First-principles data

formula, space group, functional, remark, result
Ta2Mo2AgCu3, P4mm, SG4, -, conventional cell volume (8 atoms) 119.4 Å³
Cs3RbTl2In2Te4, No. 6, DFT (PBEsol), -, conventional cell volume 510.7 Å³; number of formula units Z 1
MgHCl, P4/nmm, rev-vdW-DF2, -, conventional cell volume 85.62 Å³; number of atoms in the cell 6
Ti4NbAl intermetallic, No. 51, r2SCAN meta-GGA, -, conventional cell volume (Z = 4) 407.5 Å³; volume per atom 16.98 Å³
Ge2Sb2S5, No. 8, DFT (PBEsol), -, conventional cell volume 404.6 Å³; number of atoms in the cell 18; volume per atom 22.48 Å³
NbRh5 intermetallic, No. 65, r2SCAN meta-GGA, -, conventional cell volume 171.1 Å³; number of atoms in the cell 12
TiNbO4 (titanium niobium oxide), No. 65, DFT (PBE), -, conventional cell volume (Z = 2) 136.2 Å³; volume per atom 11.35 Å³
P2Te3, C2/m, HSE06+D3(BJ), -, conventional cell volume 237.6 Å³; number of atoms in the cell 10; volume per atom 23.76 Å³
Ag2BiNbO6 (silver bismuth niobium oxide), No. 148, PET-OMat-S (machine-learned potential), -, "conventional cell volume (hexagonal axes, 30 atoms) 401.8 Å³"
Ga2NP, No. 187, PBE+D3(BJ), doubtful: it relaxed to a cell whose proportions differ from the given one's by over 8%, conventional cell volume 67.19 Å³; number of atoms in the cell 4
Cd3Zn3S2Se4, No. 156, MS-B86bl, -, conventional cell volume 301.6 Å³; number of atoms in the cell 12; volume per atom 25.13 Å³
LaTa2O5N, No. 4, r2SCAN meta-GGA, -, conventional cell volume (36 atoms) 472.0 Å³
B2SbAs, No. 115, DFT (PBE), -, conventional cell volume 64.26 Å³; number of atoms in the cell 4
vacancy-ordered double perovskite cesium tellurium iodide, -, DFT (PBE), -, conventional cell volume 1764 Å³; number of atoms in the cell 36
Mn2FeIr, Fm-3m, DFT (PBEsol), -, conventional cell volume 194.3 Å³; number of atoms in the cell 16; volume per atom 12.14 Å³
Li2MgGa intermetallic, No. 225, BEEF-vdW, -, conventional cell volume 267.0 Å³; number of atoms in the cell 16
KCr(CO3)2, No. 148, r2SCAN+U, -, conventional cell volume (hexagonal axes) 359.4 Å³; number of formula units Z 3
spinel mercury chromium sulfide, -, OFR2, -, conventional cell volume 1068 Å³; number of formula units Z 8
K2MnCl2F4, No. 139, r2SCAN+U, -, conventional cell volume 380.9 Å³; number of atoms in the cell 18
InGaAl2P2Sb2, No. 6, LAK, -, conventional cell volume 215.4 Å³; number of formula units Z 1
α-Si3N4, P31c, GFN1-xTB (tight binding), -, conventional cell volume (28 atoms) 320.0 Å³
ZnAl intermetallic, No. 123, DFT (PBEsol), -, conventional cell volume 30.57 Å³; number of atoms in the cell 2
TaWNiAl intermetallic, No. 216, EAM (force field), -, conventional cell volume (Z = 4) 255.2 Å³
ZnSc2CSn, No. 123, WC, -, conventional cell volume 83.61 Å³; number of atoms in the cell 5; volume per atom 16.72 Å³
Pb3Cd2S3Te2, R3m, HSE06 hybrid DFT, -, "conventional cell volume (hexagonal axes, Z = 3) 806.7 Å³"
Ca2ZnNSb, No. 11, HSEsol, -, conventional cell volume (10 atoms) 213.1 Å³
orthorhombic perovskite scandium chromite, -, r2SCAN meta-GGA, -, conventional cell volume (20 atoms) 198.6 Å³
Sc6WO12 (scandium tungsten oxide), No. 148, SCAN+rVV10, -, conventional cell volume (hexagonal axes) 643.9 Å³; number of formula units Z 3; volume per atom 11.30 Å³
monoclinic tungsten dioxide, No. 14, r2SCAN+U, -, conventional cell volume (12 atoms) 135.7 Å³
MoRh2 intermetallic, No. 71, DFT (PBEsol), -, conventional cell volume 84.16 Å³; number of atoms in the cell 6
La3Au4Si4 (lanthanum gold silicide), No. 71, r2SCAN+rVV10, -, conventional cell volume (22 atoms) 469.9 Å³
Y2O2Se, I4/mmm, r2SCAN meta-GGA, -, conventional cell volume (Z = 2) 176.3 Å³